DFT results

AlLa2Si [No. 38]
functional: DFT (PBEsol)
unit-cell volume: 210.6 Å³
number of atoms in the cell: 8

Ta2AsP [No. 187]
functional: PET-OMat-S (machine-learned potential)
unit cell volume: 66.85 Å³
number of formula units Z: 1

Au3BiSe4 [C2/m]
functional: OFR2
unit-cell volume (Z = 2): 365.1 Å³
volume per atom: 22.82 Å³

Ir2AcB2 [No. 70]
functional: DFT (PBE)
cell volume: 642.4 Å³
number of formula units Z: 8

LiGa4 [I4/m]
functional: DFT (PBE)
unit cell volume: 175.3 Å³
number of atoms in the cell: 10

MgNbPt2 [P4/mmm]
functional: r2SCAN meta-GGA
cell volume: 63.17 Å³
number of formula units Z: 1

Co5MoCr2 [No. 65]
functional: SOGGA
unit cell volume: 172.3 Å³
number of formula units Z: 2
volume per atom: 10.77 Å³

Sc2ZrN3 [C2/m]
functional: r2SCAN meta-GGA
volume of the unit cell (24 atoms): 277.9 Å³

AlNiY [No. 189]
functional: revPBE+D3
unit cell volume: 156.4 Å³
number of atoms in the cell: 9
volume per atom: 17.38 Å³

Ga2CrTe4 [P-3m1]
functional: r²SCAN+rVV10
unit cell volume (7 atoms): 206.3 Å³
volume per atom: 29.47 Å³

NiCoGe [No. 156]
functional: PET-OMat-S (machine-learned potential)
cell volume (6 atoms): 70.13 Å³

chalcopyrite zinc silicon arsenide
functional: HSE06 hybrid DFT
cell volume: 345.4 Å³
number of atoms in the cell: 16